DFT results

At the HSE06 level, CsFeI3 (space group C2/c) shows a calculated energy band gap of 3.33 eV.

According to LDA, AlB2N3 (space group Cm) (-2% uniaxial strain along [100]) has a calculated energy band gap of 2.59 eV.

According to r²SCAN+rVV10, CuGa3P2Se2 (space group P-4m2) has a calculated energy band gap of 0.86 eV.

According to HSE06, K₂O₃Ti (space group Cmcm, No. 63) has a calculated energy band gap of 5.18 eV.

According to r2SCAN, Be₁₇Mn₂ (space group R-3m, No. 166) has a calculated energy band gap of 0.00 eV.

According to WC, Cu₂PtRhTe₈ (space group C2/m, No. 12) has a calculated energy band gap of 0.00 eV.

At the HSE06 level, AgBiZn (space group C2/m, No. 12) shows a calculated energy band gap of 0.00 eV.

According to HSE06, BO₆Sc₃ (space group Pnma, No. 62) has a calculated energy band gap of 6.15 eV.

At the HSE06 level, In₂S₄Zn (space group R3m, No. 160) shows a calculated energy band gap of 1.08 eV. In experiments on In2S4Zn (phase not stated), the band gap is 2.96 eV (single crystal, 80 K, cathodoluminescence).

According to HSE06, PbS₈Ti₄ (space group R-3m, No. 166) has a calculated energy band gap of 0.00 eV.

According to HSE06, Bi₄Pt₂Rh (space group C2/m, No. 12) has a calculated energy band gap of 0.00 eV.

According to HSE06, Lu₂Se₇Si₂ (space group C2/m, No. 12) has a calculated energy band gap of 1.34 eV.

At the BEEF-vdW level, Au₇Pt (space group I4/mmm, No. 139) shows a calculated energy band gap of 0.00 eV.

According to HSE06, MnSe₄Zn₃ (space group P-43m, No. 215) has a calculated energy band gap of 2.41 eV.

At the HSE06 level, YCuF5 (space group C2/c) shows a calculated energy band gap of 5.05 eV.

At the r²SCAN+rVV10 level, Bi₃Ge₂SbTe₈ (space group Cm, No. 8) shows a calculated energy band gap of 0.41 eV.

According to r2SCAN, HfIn₂Pd₉ (space group P4/mmm, No. 123) has a calculated energy band gap of 0.00 eV.

According to HSE06, BiCaIn (space group Pnma, No. 62) has a calculated energy band gap of 0.00 eV.

According to GW (G0W0@r²SCAN), Al₂B₂O₇Sr (space group R-3c, No. 167) has a calculated energy band gap of 8.16 eV.

According to r2SCAN, GeTh (space group Fm-3m, No. 225) has a calculated energy band gap of 0.00 eV.

According to HSE06, Rb2Li2SiO4 (space group P-1) has a calculated energy band gap of 5.73 eV.

According to HSE06, defect chalcopyrite ZnGa2S4 (space group I-4) has a calculated energy band gap of 3.55 eV.

At the HSE06 level, CeO₁₀U₄ (space group I4/mmm, No. 139) shows a calculated energy band gap of 0.00 eV.

According to HSE06, FeK₅O₄ (space group Pbca, No. 61) has a calculated energy band gap of 3.37 eV.